Calculated properties

Ce$_{2}$PtSi$_{3}$ in P6/mmm, #191 / r2SCAN (remark: the magnetic order is undecided) / magnetic moment 1.91 μB/formula unit